Calculated properties

compound, symmetry, functional, N K-edge XLD [Mb], redshift of the first nitrogen K-edge peak from the conduction band onset by the Bethe-Salpeter equation [eV]
(HF)3(NF3), R3, BSE on r2SCAN, 15.602, 9.9
(NO2)H3F4, P1, BSE on r2SCAN, 23.286, 9.6
rhombohedral NH3F, #166, BSE on r2SCAN, 16.450, 5.0